Formula	Space group	Functional	Result
cubic Pb8Zr7SnO24	Pm-3m	r²SCANh	volume 14 Å3/atom
tetragonal RbNa4CuO2Se	P4/mmm	r2SCAN	softest optical mode frequency at q = 0 (negative if unstable) 60.90 cm-1; orientationally averaged electronic relative permittivity ε_r,∞ 3.388; n_∞ (orientational average) 1.841